Q: What does r2SCAN with HSE06 band edges give for antisite O on the F sublattice (O_F) in Rb2Bi2(SeO3)3F2 (Cm, #8) (growth conditions most conducive to defect formation) (remark: further charges may be stable)?
A: The defect formation energy at the valence band maximum (q = 0) is 1.16 eV and the defect formation energy at the valence band maximum (q = -1) is 2.20 eV.